{"formula": "HfSi₂O₆", "sg": "C222, No. 21", "xc": "DFT-PBEsol", "volume of the unit cell (18 atoms) [Å³]": 304.4}
{"formula": "TaTe₄ (tantalum tetratelluride)", "sg": "P4/mcc, No. 124", "xc": "optPBE-vdW", "conventional cell volume (Z = 2) [Å³]": 308.8, "volume per atom [Å³]": 30.88}